Simulation summary

VPd6Au5 in Cmmm by DFT (r2SCAN) -> magnitude of the spin contribution to the vanadium magnetic moment in the presence of SOC 1.72 Bohr magnetons
TaNi2Ru in P4/mmm by DFT (r2SCAN) -> magnitude of the spin contribution to the nickel magnetic moment in the presence of SOC 0.27 Bohr magnetons, total m_s (with SOC) 0.55 μB per formula unit
Cs3Ta2OCl10 in I4/mmm by r2SCAN+rVV10 -> magnitude of the spin contribution to the tantalum magnetic moment in the presence of SOC 0.17 Bohr magnetons, total m_s (with SOC) 0.95 μB per formula unit
Y2MnIr2 in Immm by DFT (r2SCAN) -> magnitude of the spin contribution to the manganese magnetic moment in the presence of SOC 3.86 Bohr magnetons